r²SCAN+rVV10 run on C12H12F4O8Zn(110) [#2], outermost layer H, subsurface H3O3, from the bulk band edges finished: surface electron affinity = 2.8 eV
r²SCAN+rVV10 run on CdHgS2(11-20) [#160], outermost layer CdHgS2, subsurface CdHgS2, from the bulk band edges finished: surface electron affinity = 5.4 eV
DFT-HSE06 run on MnBa2O4(001) [#139], film thickness 13.1 Å (remark: not the ground state; doubtful) finished: surface electron affinity = 3.3 eV
WC run on TlLiSe2(110) [#122], film thickness 4.2 Å finished: surface electron affinity = 4.3 eV
DFT-HSE06 run on ZnSr2Si2O7(110) [#113], outermost layer Sr, subsurface 2 O, from the bulk band edges finished: surface electron affinity = 0.3 eV
DFT-HSE06 run on corundum-type Ta2Mg4O9(10-10), outermost layer Mg2O2, subsurface O, from the bulk band edges finished: surface electron affinity = 1.2 eV
DFT-HSE06 run on Nb3ZrO6(11-20) [#148], outermost layer O, subsurface O, NbO and NbO, from the bulk band edges finished: surface electron affinity = 3.6 eV
DFT-HSE06 run on LiN3(11-1) [#12], outermost layer N, subsurface LiN, from the bulk band edges finished: surface electron affinity = 1.5 eV
DFT-HSE06 run on α-Cu2P2O7(110) [#15], outermost layer 3 O, subsurface Cu, from the bulk band edges finished: surface electron affinity = 3.7 eV
DFT-r2SCAN run on Al3BN4(010) [#8], outermost layer Al3BN4, subsurface Al3BN4, from the bulk band edges finished: surface electron affinity = 1.2 eV
r²SCAN+U run on Co3B7O13Cl(11-20) [#161], outermost layer a half-occupied layer of O, subsurface B (out of B2O2), O, a half-occupied layer of Co2O2, a half-occupied layer of B, a half-occupied layer of Co2O2, O, BO2 (out of B2O2), a half-occupied layer of O and 4 O, from the bulk band edges finished: surface electron affinity = 3.1 eV
DFT-HSE06 run on CuSi2P3 [Cc], (010) surface, ending in CuSiP2 over Si2P2, from the bulk band edges finished: surface electron affinity = 4.2 eV